Computed values

formula & symmetry & case & method & remark & result \\
\hline
Ba3CaCuO17Si6 & Ama2, No. 40 & - & r²SCAN+U & - & average Bader volume of Ba 25.1 Å³; average Bader volume of Ca 12.0 Å³; average Bader volume of Cu 12.7 Å³; average Bader volume of Si 2.8 Å³; average Bader volume of O 17.1 Å³ \\
BeF4Sn & P3, No. 143 & - & r²SCAN+rVV10 & - & computed band-gap energy 4.6 eV \\
Cl4InNaTl2 & P2/m, No. 10 & - & r²SCAN+rVV10 & - & V/N 29 Å^3/atom \\
Bi3Hf3PbTa & R3, No. 146 & - & DFT (r2SCAN) & - & bulk modulus B_0 109 GPa \\
Hf4Sb7Sn & Pm, No. 6 & - & DFT (r2SCAN) & - & Hf 5d partial density of states at the Fermi level per eV per Hf atom 0.37; Sn 5s partial density of states at the Fermi level per eV per Sn atom 0.040; Sn 5p partial density of states at the Fermi level per eV per Sn atom 0.12; Sb 5s partial density of states at the Fermi level per eV per Sb atom 0.025; Sb 5p partial density of states at the Fermi level per eV per Sb atom 0.18 \\
MgSe0.25Te0.75 & P63mc, No. 186 & random-alloy phase & hybrid DFT (HSE06) & - & computed band-gap energy 3.2 eV \\
CdSe3TeZn3 & Pm, No. 6 & - & DFT-PBEsol & - & V/N 25 Å^3/atom \\
CuMnNp2O8 & Cmmm, No. 65 & - & DFT (r2SCAN) & - & ΔH_f -2.5 eV/atom \\
zinc-blende CdTe & F-43m & P on Te's site next to a vacancy of Cd & DFT (r2SCAN) & P_Te–v_Cd can rearrange into a lower defect & binding energy of the complex for P_Te^{1-} + V_Cd^{1-} → (P_Te–V_Cd)^{2-} (isolated defects minus complex) -0.16 eV \\
AlAs (111)A/cubic CdS (111)B interface, lattice match 3 & - & - & r²SCAN+rVV10 & - & work of separation (WoS) 2.19 J/m^2; d_min across the interface 2.29 Å; interfacial dipole -0.43 eV \\
CCs2O3 & P21/c, No. 14 & N incorporated on the O sublattice (site 1 of 3), site fraction 1/12 & DFT-PBEsol & - & total magnetization of the cell 1 μ_B; maximum local spin moment 0.404 μ_B \\
AgBiP2S6 & P-1, No. 2 & N incorporated on the S sublattice, Wyckoff position 2i (0.32, 0.3, 0.03), at the chemical potential limit that most favours the defect & r²SCAN+rVV10 with HSE06 band edges & further charges may be stable & energy of defect formation with the Fermi level at the gap centre 1.89 eV \\
S3VY & Pnma, No. 62 & evaluated at temperature T = 300 K & DFT (r2SCAN) & - & 100 × F_cubic/F_harmonic at classical thermal displacements 17; four-phonon scattering as a percentage of all scattering of heat-carrying phonons 11; tunnelling contribution as a percentage of thermal conductivity 10 \\
Tb2NiMnO6 & P21/c & - & r²SCAN+U & - & ratio of bulk modulus to shear modulus 2.12; P-wave velocity V_P 6.30 km s⁻¹; speed of sound (transverse waves) 3.39 km s⁻¹; average sound velocity 3.78 km s⁻¹; T_Debye 508 K; minimum lattice thermal conductivity 1.5 W m⁻¹ K⁻¹ \\
Al2B2O7Sr & R32, No. 155 & - & DFT (r2SCAN) & - & energy above the ground-state hull 23 meV atom⁻¹; cohesive energy (E_coh) 6.50 eV/atom; D_calc 2.73 g/cm3 \\
Ba6ClGe2I3 & C2/m, No. 12 & - & r²SCAN+rVV10 & - & magnitude of the Cl quadrupole coupling constant 4.22 MHz; highest NQR transition frequency for Cl 2.12 MHz \\
MgRhSi3 & Imm2, No. 44 & - & DFT (r2SCAN) & - & 11 component of the elastic stiffness tensor in Voigt notation 138 GPa; 12 component of the elastic stiffness tensor in Voigt notation 78.3 GPa; 13 component of the elastic stiffness tensor in Voigt notation 59.6 GPa; 22 component of the elastic stiffness tensor in Voigt notation 174 GPa; 23 component of the elastic stiffness tensor in Voigt notation 102 GPa; 33 component of the elastic stiffness tensor in Voigt notation 260 GPa \\
CoCuMoRh & F-43m, No. 216 & - & hybrid DFT (HSE06) & not the ground state & lowest q = 0 optical phonon frequency ν_opt (minus sign if imaginary) 159.2 cm⁻¹ \\
NpOsPN & P4/nmm & - & DFT (r2SCAN) & - & density of states at the Fermi energy 0.56 per eV per atom \\
Ge2HoPt7 & I4/mmm, No. 139 & (116) facet & DFT (r2SCAN) & - & surface energy γ 1.5 J/m^2 \\
Sr2PtZn3Ge4 & P-4m2 & - & DFT (r2SCAN) & - & density of states at the Fermi energy 0.30 per eV per atom \\
I12La6NaOs & R-3, No. 148 & evaluated at temperature T = 300 K & r²SCAN+rVV10 & - & 100 × F_cubic/F_harmonic at classical thermal displacements 22; four-phonon scattering as a percentage of all scattering of heat-carrying phonons 15; tunnelling contribution as a percentage of thermal conductivity 16 \\
Ba2O9P2Te & P-1, No. 2 & O interstitial, at the chemical potential limit most favorable to the defect & r²SCAN with HSE06 band edges & further charges may be stable & energy of defect formation with the Fermi level at the gap centre 1.06 eV \\
Ba4GaIr2O10 & Cmc21, No. 36 & - & DFT (r2SCAN) & - & average Bader charge of Ba 1.60 e; average Bader charge of Ga 1.94 e; average Bader charge of Ir 1.75 e; average Bader charge of O -1.18 e \\